DFT results

| formula | space group | theory | volume [Å³ per atom] |
|---|---|---|---|
| Bi4MgO8 | P-1 | r2SCAN | 15 |